According to DFT (r2SCAN), La5AgGa4 [P4/mmm] has a La-5d N(E_F) per eV per La atom of 0.67, a La-4f N(E_F) per eV per La atom of 0.082, an Ag-4d N(E_F) per eV per Ag atom of 0.060, a Ga-4s N(E_F) per eV per Ga atom of 0.034 and a Ga-4p N(E_F) per eV per Ga atom of 0.34. According to DFT (r2SCAN), MgHf3Fe8 [R3m, #160] has a Hf-5d N(E_F) per eV per Hf atom of 0.49 and a Fe-3d N(E_F) per eV per Fe atom of 0.52. According to r2SCAN+rVV10, Tb16B4Br23 [C2/m, #12] has a Tb-5d N(E_F) per eV per Tb atom of 0.31, a B-2p N(E_F) per eV per B atom of 0.017 and a Br-4p N(E_F) per eV per Br atom of 0.010. At the DFT (r2SCAN) level, LaNiGa2Al4 [P4/mmm, #123] shows a La-5d N(E_F) per eV per La atom of 0.21, a La-4f N(E_F) per eV per La atom of 0.099, a Ni-3d N(E_F) per eV per Ni atom of 0.070, a Ga-4s N(E_F) per eV per Ga atom of 0.019, a Ga-4p N(E_F) per eV per Ga atom of 0.17 and an Al-3p N(E_F) per eV per Al atom of 0.12. According to DFT (r2SCAN), Hf3Rh4Ge2Si2 [Immm, #71] has a Hf-5d N(E_F) per eV per Hf atom of 0.54, a Rh-4d N(E_F) per eV per Rh atom of 0.46, a Ge-4s N(E_F) per eV per Ge atom of 0.012, a Ge-4p N(E_F) per eV per Ge atom of 0.24 and a Si-3p N(E_F) per eV per Si atom of 0.23. According to DFT (r2SCAN), Co4AsP3 [Pm, #6] has a Co-3d N(E_F) per eV per Co atom of 0.39, an As-4s N(E_F) per eV per As atom of 0.036, an As-4p N(E_F) per eV per As atom of 0.16 and a P-3p N(E_F) per eV per P atom of 0.16. At the DFT (r2SCAN) level, BaMg2In3 [P63/mmc, #194] shows a Ba-5d N(E_F) per eV per Ba atom of 0.63, an In-5s N(E_F) per eV per In atom of 0.093 and an In-5p N(E_F) per eV per In atom of 0.64. According to DFT (r2SCAN), La3Mg3Pt2Cu [P-62m] has a La-5d N(E_F) per eV per La atom of 1.03, a La-4f N(E_F) per eV per La atom of 0.13, a Pt-5d N(E_F) per eV per Pt atom of 0.14 and a Cu-3d N(E_F) per eV per Cu atom of 0.068.